Computed values

Q: What does r²SCAN give for tetragonal Pd4 Ru2 Sc3 Zr3 [No. 139] ((110) in-plane biaxial strain of +1.6%)?
A: The theoretical energy gap is 0.00 eV.

Q: What does r2SCAN+rVV10 give for monoclinic C16H13BrO2 [No. 9]?
A: The theoretical energy gap is 1.98 eV.

Q: What does HSE give for orthorhombic Mo1 Si1 V1 [No. 46]?
A: The theoretical energy gap is 0.00 eV.

Task: estimate the r2SCAN+rVV10 result for orthorhombic Cu2 Rb2 Te4 Zr1 [No. 21].
Answer: theoretical energy gap 1.41 eV

Q: What does SG4 give for monoclinic Ag1 In1 Sr1 [No. 12]?
A: The theoretical energy gap is 0.00 eV.

When CuBr (F-43m) is measured, the band gap is 2.96 eV (sphalerite, 298 K).
Task: estimate the revTPSS result for γ-CuBr [No. 216].
Answer: theoretical energy gap 0.51 eV

Task: estimate the DD-RSH-CAM result for monoclinic C4H8Cl2N8Zn [No. 14] (at 6 GPa).
Answer: theoretical energy gap 7.35 eV

Q: What does HSE give for a substitutionally disordered alloy of CdSiAsP [No. 122]?
A: The theoretical energy gap is 1.83 eV.

In experiments on CuInTe2 (I-42d), the band gap is 0.95 eV (chalcopyrite, 298 K).
Q: What does r²SCAN give for chalcopyrite CuInTe2?
A: The theoretical energy gap is 0.43 eV.

Q: What does GW (G0W0@r2SCAN) give for trigonal Ba1 O6 Ru2 [No. 162]?
A: The theoretical energy gap is 1.30 eV.

Q: What does HISS give for cubic Br6 Cs2 Po1 [No. 225]?
A: The theoretical energy gap is 3.55 eV.

Task: estimate the r²SCAN result for monoclinic Au1 Zn5 [No. 8].
Answer: theoretical energy gap 0.00 eV

Measurements on VO2 (monoclinic M) find a band gap of 0.7 eV (approximate, insulating low-temperature phase).
Task: estimate the HSE result for VO2(R).
Answer: theoretical energy gap 1.93 eV

Q: What does mBEEF give for tetragonal Ga1 Mo1 Rh2 [No. 139]?
A: The theoretical energy gap is 0.00 eV.

Q: What does HSE give for tetragonal Ag4 S5 Ti1 [No. 79]?
A: The theoretical energy gap is 0.41 eV.

Q: What does HSE give for monoclinic As1 S4 Se1 Zr4 [No. 8]?
A: The theoretical energy gap is 0.00 eV.